Simulation summary

Ni2BiS in I-42d by r2SCAN → intraband plasma frequency 2.96 eV, rms electron group velocity at EF 4.43 ×10⁵ m/s, ρ·λ 26.9 ×10⁻¹⁶ Ω m², smallest intraband plasma frequency 2.80 eV, largest principal value of ωp 3.27 eV, resistivity scaling figure of merit ρλ for the best axis 21.9 ×10⁻¹⁶ Ω m²
Bi2MgO4 in C2/m, electrons by r2SCAN+SOC → Seebeck coefficient (1e+18 cm⁻³ doping, 300 K) -432 uV/K, Seebeck coefficient (1e+19 cm⁻³ doping, 300 K) -239 uV/K, Seebeck coefficient (1e+20 cm⁻³ doping, 300 K) -84 uV/K
ZrIr3B2 in P6/mmm by r2SCAN → volume per atom 13 Å³/atom
Y15CuTi15MoO56 in C2 by r2SCAN → net magnetic moment μ 0.0 μ_B/atom
TlEuPS4 in Pnma by r2SCAN+rVV10 → B0 29 GPa
C15H12ClFN2O5 in P-1 by r2SCAN+rVV10 → energy offset between the first and second valence bands 0.01 eV
Al3SbC3 in R-3m, random alloy by r2SCAN (remark: The cell didn't keep the structure that is given, since its atoms moved up to 1.8 Å from their sites and it was strained by 5%, so its values are those of a distorted form) → E_f 0.3 eV per atom
TaMn8Ru3 in P3m1 by r2SCAN → DOS at EF 0.69 per eV per atom
YSc2Ag6 in C2/m by r2SCAN → interband ε2 at 3 eV 10, interband ε2 at 5 eV 6.7
Fm-3m TiN(100) on P-3m1 SrMg2N2(0001) by r2SCAN+rVV10 (remark: this method failed a lab check: work of separation) → W_sep 1.40 J/m²
Cs2TlAlH6 in Fm-3m by HSE06 → calculated minimum direct band gap 2.65 eV, calculated band gap including spin-orbit coupling 1.62 eV, calculated min. direct gap (incl. SOC) 2.08 eV
K9Fe2S7 in P213, (100) facet, terminated by K over KS, from the bulk band edges by HSE06 → valence band maximum below the vacuum level 3.8 eV
potassium hexabromoniobate(IV) in P21/c by r2SCAN+rVV10 → magnitude of CQ(Nb) 89.1 MHz, highest NQR transition frequency for Nb 13.6 MHz
MgCrTi(PO4)3 in R3c by r2SCAN+U (remark: without LO-TO splitting) → highest-frequency Γ mode without LO–TO splitting 1251 cm-1
CoS in P-3m1, Bi substituting for Co, 1 in 18 by PBEsol+DMFT → largest long-lived d-shell local moment in the paramagnetic state 1.212 Bohr magnetons, maximum instantaneous local moment of a d shell 1.745 Bohr magnetons
scheelite-type BaWO4 in I41/a by HSEsol → G_iso 27.2 GPa, polycrystalline Young's modulus E 71.6 GPa, polycrystalline Poisson's ratio ν 0.317, elastic stiffness c11 103 GPa, elastic stiffness c12 60.5 GPa, elastic stiffness c13 44.9 GPa
Mg2TeSe in R-3m by r2SCAN → E_above_hull 76 meV/atom, cohesion energy 3.25 eV per atom, crystal density 4.53 g/cc, formation enthalpy with spin-orbit coupling -1.185 eV per atom
WC-type niobium mononitride, (30-31) facet by PBEsol → γ_surf 3.0 J/m²
potassium aurate in Cmcm, (001) biaxial strain, ε = -1.5% by r2SCAN → maximum first-shell O–neighbour separation r_max 2.010 Å, lattice strain perpendicular to the (001) planes 0.432 %
amorphous Sb35Ge25Se40 by r2SCAN with HSE06's shift (remark: a learned potential made the glass) → index of refraction (n) for 1550 nm light 4.228
VNi2 in I4/mmm by RPA@r2SCAN → E_f -0.2 eV per atom
cubic SrZrO3(110) grown on monoclinic ScNbO4(110) by r2SCAN+rVV10 with HSE06 band edges → valence band offset of SrZrO3 with respect to ScNbO4 0.884 eV, conduction band offset of SrZrO3 with respect to ScNbO4 0.597 eV
PdGeS3 in C2/m, V_S center, Wyckoff position 4i (0.42, 0, 0.71) by r2SCAN+rVV10 with HSE06 band edges → emission bandwidth at 300 K for hole capture by a center of charge -1 0.30 eV
Pd7Cd in Fm-3m, under uniaxial strain of -1.2% in the [110] direction by r2SCAN+D3(BJ) → DOS near EF (about ±0.2 eV) 1.322 states/eV per atom, strain-induced change in total energy 1.040 meV/atom, uniaxial normal stress (compression negative) -1.961 GPa
Ba2SrAg in P4mm by HSE06 → DOS near EF (about ±0.2 eV) 0.968 states/eV per atom, avg. Fermi velocity vF 2.769 10⁵ m/s, Hill-averaged shear modulus GH 8.13 GPa, VRH Young's modulus 20.20 GPa, elastic stiffness c11 29.25 GPa, elastic stiffness c12 3.01 GPa
Ra2ScSbO6 in Fm-3m by r2SCAN → E_f -2.9 eV per atom
rhombohedral BiFeO3 in R3c by r2SCAN+U → net magnetic moment μ 0.0 μ_B/atom [experiment: BiFeO3 (perovskite): saturation moment per atom 0.01 μB (in a saturating field, 5 K, weak ferromagnetism of canted antiferromagnet, epitaxial film, SQUID magnetometry)]
Ag5MgCl12 in C2/m by r2SCAN+rVV10 → Ag 4d electron count per atom (filled states) 9.5, band center ε_4d − E_VBM of occupied Ag states -3.25 eV, Cl 3p electron count per atom (filled states) 5.5, band center ε_3p − E_VBM of occupied Cl states -2.53 eV
Ba3MgO in Pm-3m, (001) biaxial strain, ε = -2% by r2SCAN → volume per atom 35 Å³/atom
Cr5B2P in I4/mcm, (101) surface, ending in P over Cr and, on the other side, ending in Cr over B by r2SCAN → avg. surface energy γs 2.75 J/m², mean direction-averaged surface stress (tensile positive) 0.8 N/m
Sc6SeO12 in R-3 by r2SCAN → vibrational contribution to the free energy at 50 K 73 meV/atom, vibrational contribution to the free energy at 100 K 72 meV/atom, vibrational contribution to the free energy at 200 K 66 meV/atom, vibrational contribution to the free energy at 298 K 54 meV/atom, vibrational contribution to the free energy at 600 K -20 meV/atom, vibrational contribution to the free energy at 1000 K -173 meV/atom
Cs3NaBe2F8 in P-3m1 by r2SCAN → Cs 5p electron count per atom (filled states) 5.9, band center ε_5p − E_VBM of occupied Cs states -4.45 eV, F 2p electron count per atom (filled states) 5.7, band center ε_2p − E_VBM of occupied F states -1.18 eV